Crystal, Space group, Case, Theory, Surface ionization energy [eV]
InP₄N₇, No. 31, "(100)-oriented surface, outermost layer InN, subsurface P, from the bulk band edges", r2SCAN, 4.8
PtLa₂O₂, No. 139, "(101)-oriented surface, outermost layer La, subsurface O, from the bulk band edges", HSE06, 2.7
barium monoferrite (Fe₂BaS₄), No. 87, "(100)-oriented surface, outermost layer S, subsurface S and BaFe₂, from the bulk band edges", r2SCAN, 5.9
Ga₃Ca₃N₅, No. 2, (10-1)-oriented surface, LDA, 3.8
AlCuTeSe, No. 24, "(101)-oriented surface, outermost layer Cu, subsurface Te, from the bulk band edges", HSE06, 5.5
huntite (CaMg₃C₄O₁₂), -, "(11-23)-oriented surface, outermost layer O, subsurface 2 O, O and Ca, from the bulk band edges", HSE06, 7.9
In₂SrBa₂O₆, No. 15, (010)-oriented surface, r2SCAN, 3.6
ZnMg₂S₃, No. 9, "(010)-oriented surface, outermost layer MgZnS₂, subsurface Mg₂S₂, from the bulk band edges", HSE06, 7.1
CdAgCsTe₂, No. 62, (001)-oriented surface, r2SCAN+rVV10, 4.6
SrIn₂S₄ (strontium thioindate), No. 62, (100)-oriented surface, r2SCAN+rVV10, 5.0
C11H10Cl2CuIN2S2, P-1, "(010) surface, ending in H over S, C and CHS, from the bulk band edges", HSE06, 4.7
Be₃ZnTe₄, No. 215, "(110)-oriented surface, outermost layer Be₂Te₂, subsurface ZnBeTe₂, from the bulk band edges", r2SCAN, 5.5
BiAg₃Te₃, No. 148, "(10-11)-oriented surface, outermost layer Te, subsurface Ag, from the bulk band edges", HSE06, 5.3
monoclinic yttrium orthoniobate, -, (010)-oriented surface, r2SCAN, 7.8
AuBa₃Ra₂Sb₃, No. 193, (0001)-oriented surface, r2SCAN, 2.6
CaAlAsO, P63mc, "(11-20) surface, 7.8 Å film", LDA, 4.8